Computed values

At the r2SCAN level, FeNi₉Pt₂ (P4/mmm) shows an elastic modulus c11 of 305 GPa, an elastic modulus c12 of 179 GPa, an elastic modulus c13 of 179 GPa, an elastic modulus c33 of 299 GPa, an elastic modulus c44 of 130 GPa and an elastic modulus c66 of 134 GPa.
At the HSE06 level, MgPbS₄Sn₂ (Cmmm) shows an enthalpy of formation of -0.6 eV atom⁻¹.
At the HSE06 level, CaFNaO (P4/mmm) shows a calculated electronic band gap of 5.2 eV.
According to r2SCAN, Nb₃S₆Ti (P6₃22) has an enthalpy of formation of -1.5 eV atom⁻¹.
At the r2SCAN+rVV10 level, Cs2HgCl4 (Pnma) shows a m_e* of 0.70 m_e.
According to SevenNet-0 (machine-learned potential), Ba₃Hf₂O₇ (I4/mmm) has a lowest optical phonon frequency at Γ (imaginary shown as negative) of 60.40 1/cm.
According to r2SCAN+rVV10, Mn₂RhTe₆ (P3̄1m) has a D(E_F) with spin-orbit interaction of 0.23 per eV per atom.
At the r2SCAN+rVV10 level, a (1 1 1̄)-oriented surface of As₃SbSn₂Zn₂ (C2) shows a surface energy per unit area of 0.7 J/m2.
According to r2SCAN, Fe₅Ge₂ (C2/m) has a Fermi-level density of states of 0.52 per eV per atom.
At the r2SCAN level, BrEuO₃Te (Pnma) shows an EFG tensor eigenvalue V_zz for Te of -44.9 ×10²¹ V/m², an asymmetry parameter η of the Te EFG tensor of 0.27, an EFG tensor eigenvalue V_zz for Br of 8.78 ×10²¹ V/m², an asymmetry parameter η of the Br EFG tensor of 0.26, an absolute value of the nuclear quadrupole coupling constant of bromine of 65.5 MHz and a highest Br NQR frequency of 33.1 MHz.
At the r2SCAN+U level, Cu₅Mn₂O₁₀ (P1̄) shows a conduction-band density-of-states effective mass of 9.8 m_e, a N_c at 300 K of 7.7e+20 cm⁻³, an energy of the next same-spin conduction band above the lowest conduction band of 0.01 eV, a hole effective mass of 9.1 m_e, a hole density-of-states effective mass of 9.5 m_e and a 300 K effective density of valence-band states N_V of 7.3e+20 cm⁻³.
At the r2SCAN+rVV10 level, a (1 1 1)-oriented surface of Hf₉S₂₄Sc₄ (C2/m) shows a surface energy per unit area of 0.6 J/m2.